Simulation summary

CdLa2O2 (I4/mmm, No. 139); PBEsol; volume 22 Å³/atom